{"formula": "Mg6PtIn3", "sg": "Pnnm", "xc": "DFT (r2SCAN)", "spectral extent of optical hyperbolicity [eV]": 0.00, "interband ε_2 averaged over 800–2500 nm": 71}
{"formula": "Y3Pd3Al2", "sg": "P63/mcm", "xc": "DFT (r2SCAN)", "spectral extent of optical hyperbolicity [eV]": 0.00, "interband ε_2 averaged over 800–2500 nm": 37}
{"formula": "Y2CuAu4Ga3", "sg": "P-4m2", "xc": "DFT (r2SCAN)", "spectral extent of optical hyperbolicity [eV]": 0.00, "interband ε_2 averaged over 800–2500 nm": 36}
{"formula": "Sr2Au3", "sg": "Cmcm", "xc": "DFT (r2SCAN)", "spectral extent of optical hyperbolicity [eV]": 0.00, "interband ε_2 averaged over 800–2500 nm": 18}
{"formula": "La2Pt3Ga", "sg": "Fmmm", "xc": "DFT (r2SCAN)", "spectral extent of optical hyperbolicity [eV]": 0.00, "interband ε_2 averaged over 800–2500 nm": 40}